Task: estimate the rev-vdW-DF2 result for ordered Ga0.6Al0.4As0.2Sb0.8 [No. 160].
Answer: near-Fermi-level density of states (DOS, window half-width ≈ 0.2 eV) 0.040 states/eV per atom

Q: What does r2SCAN give for BaSrZn2SnSi [P3m1] (remark: metallic, and in good metals electrons carry most of the heat)?
A: The PBEsol Wiedemann-Franz electronic thermal conductivity κ_el at room temperature is 11 W m-1 K-1, the K/μ is 1.42, the longitudinal speed of sound is 4.20 km/s, the sound velocity v_T (shear mode) is 2.53 km/s, the mean sound velocity v_m is 2.80 km/s, the Debye temperature T_D is 275 K and the κ_L,min is 0.56 W m-1 K-1.

Task: estimate the r2SCAN+U result for ZnFeO2 [Cm].
Answer: maximum magnetic moment on an individual atom 3.28 Bohr magnetons, magnetic polarization J 0.00 T and FM stabilisation energy against the most favourable competing order -71.5 meV per magnetic atom

Task: estimate the r2SCAN result for Tl2TcClF5 [No. 107].
Answer: abs(m_spin) on Tc (SOC) 1.68 Bohr magnetons

Task: estimate the r2SCAN result for a random alloy of Ti0.625Hf0.375O2 [Pbca].
Answer: formation energy from the elements -3.46 eV per atom

Task: estimate the r2SCAN result for CaIr2GaAs [P4/nmm].
Answer: EFG tensor eigenvalue V_zz for Ca 1.16 ×10²¹ V/m², asymmetry parameter η of the Ca EFG tensor 0.00, Ca quadrupolar coupling magnitude 1.14 MHz, highest zero-field quadrupole resonance frequency of the Ca nuclei 0.245 MHz, EFG tensor eigenvalue V_zz for Ga -3.14 ×10²¹ V/m² and asymmetry parameter η of the Ga EFG tensor 0.00

Q: What does r2SCAN give for Ti2FePd9 [No. 123] (+4.5% shear, axes [001] and [100])?
A: The total magnetic moment per atom is 0.38 Bohr magnetons per atom.

Q: What does r2SCAN give for LaOsSi3 [No. 107]?
A: The K_0 is 123 GPa.

Task: estimate the r2SCAN+U+rVV10 result for RbCu2OsCl8 [No. 2].
Answer: bandgap calculated with spin–orbit coupling (SOC) 0.00 eV

Q: What does r2SCAN give for Ca3Au8Al3 [C2/m]?
A: The elastic constant C11 is 119 GPa, the elastic constant C12 is 67.4 GPa, the elastic constant C13 is 56.7 GPa, the elastic constant C22 is 155 GPa, the elastic constant C23 is 73.0 GPa and the elastic constant C33 is 87.3 GPa.

Task: estimate the AFQMC on the volume (with the RPA's size correction) result for chalcopyrite-type BeSiP2.
Answer: B_0 (AFQMC) 101 GPa, V_AFQMC 16.57 A^3/atom and ΔV/V (AFQMC − DFT) -0.7 %

Q: What does PBEsol+DMFT give for ordered Hf0.5Ti0.5Br3 [No. 162] (+4.5% biaxial (11-20) strain at constant perpendicular cell length)?
A: The maximum long-time d-shell magnetic moment in the paramagnetic phase is 1.768 Bohr magnetons and the largest instantaneous d-electron local moment is 2.022 Bohr magnetons.